formula; space group; functional; mean imaginary dielectric constant ε₂ due to interband transitions at wavelengths of 800 to 2500 nm
MgIrSn; Pnma; r²SCAN; 21
CaRh₃Ge₇; R-3c, rhombohedral; r²SCAN; 29
Pt₂TiIn; Pmmn, orthorhombic; r²SCAN; 33
Ca2RuSi2; C2/m; r²SCAN; 18
Li2Nd2Si3; Cmcm; r²SCAN; 22
Y₂NbMnSi₂; P-4m2, tetragonal; r²SCAN; 30
NbRh2Cu; P4/mmm; r²SCAN; 27
Zr₂AgGa₃; Cm, monoclinic; r²SCAN; 33
Sr₅Al₅Sn; P-6m2, hexagonal; r²SCAN; 24
Hf₅P₆; C2/m, monoclinic; r²SCAN; 12
Ca₂Ag₃GaGe₄; P-4m2, tetragonal; r²SCAN; 22
Ag₅Au₇; C2/m, monoclinic; r²SCAN; 22